Calculated properties

DFT (r2SCAN) predicts that intermetallic Mg$_4$ZnIn$_7$ (P$\bar{3}$m1, #164) has a mean atomic volume of 23.2 Å³ per atom.

r2SCAN+rVV10 predicts that the DyNiSb(110)/ZrS$_2$(0001) interface has a work of separation per unit area of 1.08 J/m^2, a minimum atom–atom distance between film and substrate of 2.25 angstrom and a dipole potential step across the interface of -1.73 eV.

MVS predicts that a (10$\bar{1}$0) slab of scandium vanadium boride (ScV$_2$B$_6$) (P6/mmm, #191) (9.1 Å thick) has a WF of 5.59 eV.

DFT (r2SCAN) predicts that strontium tin oxide (Sr$_2$Sn$_3$O$_8$) (C2/m, #12) has a Sn–O nearest-neighbor distance of 2.05 angstrom and a Sr–O nearest-neighbor distance of 2.44 angstrom.

r2SCAN+rVV10 gives rubidium lithium vanadium sulfide (Rb$_2$LiVS$_4$) (Fddd, #70) a Li quadrupolar coupling magnitude of 0.050 MHz, a maximum lithium nuclear quadrupole resonance (NQR) frequency of 0.026 MHz, a V-site V$_{zz}$ of 0.57 ×10²¹ V/m², an asymmetry parameter of the electric field gradient at V of 0.30, a V quadrupolar coupling magnitude of 0.717 MHz and a maximum vanadium nuclear quadrupole resonance (NQR) frequency of 0.152 MHz.

r2SCAN+rVV10 predicts that Cu$_2$GeSb$_2$S$_6$ (Cm, #8) has a calculated density of 4.04 g/cm3, an E$_{hull}$ (compound itself excluded from the hull) of 67 meV per atom and an energy of cohesion of 3.60 eV/atom.

DFT (r2SCAN) predicts that intermetallic ScTi$_5$Rh$_6$ (Cmmm, #65) has a mean atomic volume of 15.2 Å³ per atom.

r2SCAN+rVV10 predicts that rubidium barium bromide (RbBaBr$_3$) (R3c, #161) has a bulk modulus of 15 GPa.

DFT (r2SCAN) gives intermetallic Sc$_8$PtCu$_2$ (C2/m, #12) a maximum ρλ over the transport axes of 63.9 ×10⁻¹⁶ Ω m².

r2SCAN+rVV10 gives the Mo$_2$C(010)/ZnO(10$\bar{1}$0) interface (remark: this method failed a lab check: work of separation) a work of separation per unit area of 2.59 J/m^2.

DFT (PBEsol) predicts that intermetallic MnMoCo$_2$Ni$_4$ (P4/mmm, #123) (2:2 superlattice) has a mean atomic volume of 11.0 Å³ per atom.

DFT (r2SCAN) predicts that barium iridium tin antimonide (BaIr$_2$SnSb) (P2$_1$/m, #11) has a spectral reflectance R(λ) at 450 nm of 42 %, a spectral reflectance R(λ) at 550 nm of 53 %, a spectral reflectance R(λ) at 633 nm of 56 % and a spectral reflectance R(λ) at 650 nm of 56 %.

DFT (r2SCAN) predicts that the (110) surface of Zn3N2 (Ia-3) (ending in Zn2N over Zn2N2, from the bulk band edges) has a surface ionization potential of 4.16 eV.

DFT (r2SCAN) predicts that Y$_2$TeS (11$\bar{2}$0) (R3m, #160) (9.9 Å thick) has a WF of 3.21 eV.

r2SCAN+U predicts that Mn$_4$O$_5$(OH)$_3$ (P1, #1) has a bulk modulus of 132 GPa.

DFT (PBEsol) gives CdZnS2 (P3m1) (+2% biaxial strain in the (0001) plane, other dimensions held) a calculated direct gap E$_g$,dir of 1.247 eV.